Calculated properties

| Formula | Space group | System | expt. | Theory | Remark | Result |
|---|---|---|---|---|---|---|
| Ca3PdGa3Sn2 | P-62m | - | - | AM05 | doubtful | density of states within about 0.2 eV of the Fermi energy 0.343 states/eV per atom |
| Al3SbAs2 | P-3m1 | - | - | LAK | - | density of states within about 0.2 eV of the Fermi energy 0.304 states/eV per atom |
| tetragonal iron arsenide | I4_1md | - | FeAs (MnP type, Pnma): ordered moment 0.5 μB (for Fe, double-helical spin order) | r²SCAN | - | density of states within about 0.2 eV of the Fermi energy 0.761 states/eV per atom; ⟨vF⟩ 3.185 10⁵ m/s; spin polarization around the Fermi energy -35.22 %; maximum spin magnetic moment on a single atom 2.522 μ_B |
| ScRhGe | P-62m | -0.8% uniaxial strain along [11-20] | - | GGA-PBEsol | - | density of states within about 0.2 eV of the Fermi energy 0.403 states/eV per atom; E_strain 0.674 meV/atom; uniaxial stress (tension positive) -1.575 GPa |
| tetragonal Ni4BiSn2Sb (nickel bismuth tin antimonide) | I4/mmm | - | - | r²SCAN | - | density of states within about 0.2 eV of the Fermi energy 0.632 states/eV per atom |
| tetragonal HfCo2B2 (hafnium cobalt boride) | I4/mmm | - | - | r²SCAN+rVV10 | - | density of states within about 0.2 eV of the Fermi energy 0.328 states/eV per atom |
| La2Ag2O5 | C2/m | at 8 GPa | - | r²SCAN+D3(BJ)+SOC | - | density of states within about 0.2 eV of the Fermi energy 0.261 states/eV per atom |
| tetragonal intermetallic MnGa2 | P4/mmm | - | - | r²SCAN | - | density of states within about 0.2 eV of the Fermi energy 0.399 states/eV per atom; ⟨vF⟩ 6.112 10⁵ m/s; spin polarization around the Fermi energy -11.22 %; maximum spin magnetic moment on a single atom 2.516 μ_B |
| PtNiCu2Al6 | Cm | (010) surface, 6.2 Å film | - | LDA | - | density of states within about 0.2 eV of the Fermi energy 0.408 states/eV per atom |
| CeCoNiAs2 | P4/nmm | -1.2% uniaxial strain along [110] | - | r²SCAN | - | density of states within about 0.2 eV of the Fermi energy 0.649 states/eV per atom; E_strain 1.058 meV/atom; uniaxial stress (tension positive) -1.678 GPa |
| tetragonal MnGaGe (manganese gallium germanide) | P4/nmm | under uniaxial strain of -0.8% in the [100] direction | unstrained MnGaGe (Cu2Sb type, P4/nmm): ordered moment 1.66 μB (for Mn, M(I) site) | LDA+SOC | - | density of states within about 0.2 eV of the Fermi energy 0.725 states/eV per atom; maximum spin magnetic moment on a single atom 2.056 μ_B; maximum absolute m_orb over all atomic sites 0.029 μ_B |
| rhombohedral manganese metagermanate | R32 | - | - | GGA-PBEsol | not the ground state | density of states within about 0.2 eV of the Fermi energy 0.143 states/eV per atom; spin polarization around the Fermi energy 87.39 %; VRH shear modulus G 64.39 GPa; modulus of elasticity (Hill average) 173.5 GPa; stiffness matrix element C11 295.1 GPa; stiffness matrix element C12 178.7 GPa |
| tetragonal Ca2FeIr4Ge3 (calcium iron iridium germanide) | P-4m2 | - | - | v2-sregTM | - | density of states within about 0.2 eV of the Fermi energy 0.547 states/eV per atom; spin polarization around the Fermi energy -29.89 %; maximum spin magnetic moment on a single atom 2.856 μ_B |
| cubic LiCu2Si (lithium copper silicide) | Fm-3m | - | - | GGA-PBEsol | - | density of states within about 0.2 eV of the Fermi energy 0.222 states/eV per atom; ⟨vF⟩ 10.72 10⁵ m/s; VRH shear modulus G 61.87 GPa; modulus of elasticity (Hill average) 158.0 GPa; stiffness matrix element C11 154.3 GPa; stiffness matrix element C12 99.93 GPa |
| hexagonal molybdenum monoarsenide | P-6m2 | - | - | optB86b-vdW | - | density of states within about 0.2 eV of the Fermi energy 0.465 states/eV per atom; ⟨vF⟩ 5.358 10⁵ m/s; direction-averaged Drude plasma frequency 4.907 eV; in-plane Drude plasma frequency 4.644 eV; Drude plasma frequency for light polarized along c 5.395 eV; orientationally averaged ρλ figure of merit 12.53 10⁻¹⁶ Ω m² |
| orthorhombic intermetallic RhAl3 | Cmcm | - | - | GGA-PBEsol | - | density of states within about 0.2 eV of the Fermi energy 0.369 states/eV per atom; VRH shear modulus G 62.12 GPa; modulus of elasticity (Hill average) 162.1 GPa; polycrystalline Poisson's ratio ν (Hill average) 0.305; longitudinal sound speed in the polycrystalline material 6.467 km s⁻¹; S-wave velocity of the polycrystalline material 3.428 km s⁻¹ |
| WMoSn | I4/mmm | at 4.5 GPa | - | r²SCAN+rVV10 | - | density of states within about 0.2 eV of the Fermi energy 0.269 states/eV per atom |
| SrCaPt3Zn | R3m | +0.75% uniaxial strain along [1-100] | - | BEEF-vdW | - | density of states within about 0.2 eV of the Fermi energy 0.323 states/eV per atom; E_strain 0.437 meV/atom; uniaxial stress (tension positive) 0.939 GPa |
| orthorhombic Y2CuGe6 (yttrium copper germanide) | Amm2 | +2% [010] uniaxial strain, lateral dimensions fixed | - | r²SCAN | - | density of states within about 0.2 eV of the Fermi energy 0.233 states/eV per atom; E_strain 3.407 meV/atom; uniaxial stress (tension positive) 2.991 GPa |
| FeB2 | P63/mmc | (10-10) surface, 9.6 Å film | - | optPBE-vdW | - | density of states within about 0.2 eV of the Fermi energy 0.397 states/eV per atom; spin polarization around the Fermi energy -11.08 %; maximum spin magnetic moment on a single atom 0.728 μ_B |
| rhombohedral Zr2GaB (zirconium gallium boride) | R-3m | (11-20)-plane biaxial strain: +1%, cell clamped out of plane | - | optB88-vdW | - | density of states within about 0.2 eV of the Fermi energy 0.530 states/eV per atom; ⟨vF⟩ 4.174 10⁵ m/s |
| (101)-oriented tetragonal intermetallic Nb5Al3 surface | I4/mcm | t_film = 4.5 Å | - | vdW-DF3-opt2 | - | density of states within about 0.2 eV of the Fermi energy 0.767 states/eV per atom |
| monoclinic PdNb2Te6 (palladium niobium telluride) | C2/m | - | - | optB86b-vdW | - | density of states within about 0.2 eV of the Fermi energy 0.303 states/eV per atom |
| orthorhombic intermetallic V4AlMo3 | Fmmm | - | - | HSE | - | density of states within about 0.2 eV of the Fermi energy 0.475 states/eV per atom; VRH shear modulus G 89.10 GPa; modulus of elasticity (Hill average) 236.4 GPa; polycrystalline Poisson's ratio ν (Hill average) 0.327; longitudinal sound speed in the polycrystalline material 6.738 km s⁻¹; S-wave velocity of the polycrystalline material 3.419 km s⁻¹ |
| rhombohedral Cd2Ga2O5 (cadmium gallium oxide) | R3m | cell parameters taken from Cd2In2O5 | - | LDA | - | density of states within about 0.2 eV of the Fermi energy 0.382 states/eV per atom |
| hexagonal intermetallic RhRu6Pt | P-6m2 | - | - | LDA | - | density of states within about 0.2 eV of the Fermi energy 0.995 states/eV per atom |
| (11-20)-oriented rhombohedral intermetallic La2YSc surface | R3m | t_film = 5.3 Å | - | GGA-PBEsol | - | density of states within about 0.2 eV of the Fermi energy 1.950 states/eV per atom |
| orthorhombic intermetallic Y4PtAl3 | Pmm2 | - | - | LAK | - | density of states within about 0.2 eV of the Fermi energy 0.687 states/eV per atom |
| (11-20)-oriented rhombohedral intermetallic SrCa2Zn2Ga2 surface | R-3m | t_film = 11.2 Å | - | r²SCAN | - | density of states within about 0.2 eV of the Fermi energy 0.487 states/eV per atom |
| monoclinic intermetallic Ag4Au5Pd | P2/m | - | - | HSEsol | - | density of states within about 0.2 eV of the Fermi energy 0.225 states/eV per atom |
| Mo3RhPt2 | P3m1 | - | - | GGA-PBEsol | - | density of states within about 0.2 eV of the Fermi energy 0.985 states/eV per atom |
| CrFe2AuN | P4/mmm | - | - | mBEEF | - | density of states within about 0.2 eV of the Fermi energy 0.749 states/eV per atom; spin polarization around the Fermi energy -28.14 %; maximum spin magnetic moment on a single atom 3.136 μ_B |